With DFT-r2SCAN, we obtain for Th2Ru2Tl (Cmmm) a formation energy relative to the convex hull of 0.0 meV per atom, a cohesive energy of 5.79 eV/atom, a DOS at the Fermi level of 0.69 per eV per atom, an unenhanced Sommerfeld coefficient γ of 8.10 mJ/(mol K²), a volumetric mass density of 12.08 g cm⁻³ and a ΔH_f (incl. SOC) of -0.498 eV/atom.
With DFT-r2SCAN, we obtain for NiPd3Y4 (#25) a formation energy relative to the convex hull of 11 meV per atom, a cohesive energy of 4.95 eV/atom, a DOS at the Fermi level of 0.65 per eV per atom, an unenhanced Sommerfeld coefficient γ of 12.32 mJ/(mol K²) and a volumetric mass density of 6.99 g cm⁻³.
With DFT-r2SCAN, we obtain for MnCo2CuN (P4/mmm) a formation energy relative to the convex hull of 136 meV per atom, a cohesive energy of 4.37 eV/atom, a DOS at the Fermi level of 0.59 per eV per atom, an unenhanced Sommerfeld coefficient γ of 6.90 mJ/(mol K²) and a volumetric mass density of 7.68 g cm⁻³.
Calculations on LaTiZr (#129) with DFT-r2SCAN yield a formation energy relative to the convex hull of 115 meV per atom, a cohesive energy of 4.65 eV/atom, a DOS at the Fermi level of 1.10 per eV per atom, an unenhanced Sommerfeld coefficient γ of 7.77 mJ/(mol K²) and a volumetric mass density of 6.14 g cm⁻³.
With DFT-r2SCAN, we obtain for Ni2Zn3 (#123) a formation energy relative to the convex hull of 39 meV per atom, a cohesive energy of 2.94 eV/atom, a DOS at the Fermi level of 0.42 per eV per atom, an unenhanced Sommerfeld coefficient γ of 4.95 mJ/(mol K²) and a volumetric mass density of 8.65 g cm⁻³.
Calculations on Nb2Ta6Ti (#164) with DFT-r2SCAN yield a formation energy relative to the convex hull of 24 meV per atom, a cohesive energy of 7.24 eV/atom, a DOS at the Fermi level of 1.26 per eV per atom, an unenhanced Sommerfeld coefficient γ of 26.73 mJ/(mol K²), a volumetric mass density of 13.59 g cm⁻³ and a ΔH_f (incl. SOC) of 0.015 eV/atom.
With DFT-r2SCAN, we obtain for Co4Ge10Lu5 (#127) a formation energy relative to the convex hull of 0.0 meV per atom, a cohesive energy of 4.76 eV/atom, a DOS at the Fermi level of 0.43 per eV per atom, an unenhanced Sommerfeld coefficient γ of 19.4 mJ/(mol K²) and a volumetric mass density of 9.46 g cm⁻³.
With DFT-r2SCAN, we obtain for HfRhTi4 (#12) a formation energy relative to the convex hull of 35 meV per atom, a cohesive energy of 5.40 eV/atom, a DOS at the Fermi level of 0.80 per eV per atom, an unenhanced Sommerfeld coefficient γ of 11.28 mJ/(mol K²), a volumetric mass density of 7.64 g cm⁻³ and a ΔH_f (incl. SOC) of -0.310 eV/atom.